DFT results

[r²SCAN] Y2Co7B3 (space group P6/mmm), (10-10) surface: surface energy σ = 2.39 J m-2